When rhombohedral BiF3InO3Rb2 (R3m) is calculated with a learned potential, on a structure that the potential relaxed and DFT didn't, the volume after relaxation with a machine-learning interatomic potential instead of DFT is 16.43 Å³/atom, the MLFF formation energy E_form of the MLFF-optimised structure without DFT re-optimisation is -2.019 eV atom⁻¹ and the machine-learned force field energy above the hull of competing phases (MLFF-optimised geometry, not optimised by DFT) is 170 meV atom⁻¹.

When Ti2Fe2RhSn (P-3m1) is calculated with a learned potential, on a structure that the potential relaxed and DFT didn't, the volume after relaxation with a machine-learning interatomic potential instead of DFT is 14.10 Å³/atom, the MLFF formation energy E_form of the MLFF-optimised structure without DFT re-optimisation is -0.409 eV atom⁻¹ and the machine-learned force field energy above the hull of competing phases (MLFF-optimised geometry, not optimised by DFT) is 36 meV atom⁻¹.